Calculated properties

1. BaSiCl4F2 (I4/mmm): LDA (remark: doubtful: the cell and its end members may not have kept one structure) excess enthalpy over a mechanical mixture of Fm3̄m BaSiF₆ and Fm3̄m BaSiCl₆ -10.16 meV per atom